1. GeSc4Te3 (space group Cmmm, #65): r2SCAN, harmonic, at constant volume constant-volume heat capacity at 298 K (r2SCAN, harmonic approximation) 190.4 J/(mol K)
2. C3Ti3V (space group Cmcm, #63): DFT (r2SCAN) distance to the convex hull 78 meV per atom, E_coh 6.76 eV per atom, DOS at E_F 0.27 per eV per atom, band-structure Sommerfeld coefficient γ_band 4.55 mJ/(mol K²), ρ_calc 4.90 g cm⁻³
3. CoFeGaTi (space group F-43m, #216): DFT (r2SCAN) frequency of the lowest Γ-point optical mode (negative values denote imaginary frequencies) 243.5 cm⁻¹, orientation-averaged linear thermal expansion coefficient α_L(300 K) 7.832 ×10⁻⁶ K⁻¹, Grüneisen constant γ at 300 K 1.605, C_p at 300 K 90.40 J/(mol K), entropy at 298.15 K 95.36 J/(mol K)
4. Ba4BrI2In (space group P2/m, #10): r2SCAN+rVV10 distance to the convex hull 44 meV per atom, E_coh 3.42 eV per atom, DOS at E_F 0.36 per eV per atom, band-structure Sommerfeld coefficient γ_band 6.88 mJ/(mol K²), ρ_calc 4.87 g cm⁻³, E_form (SOC) -1.418 eV per atom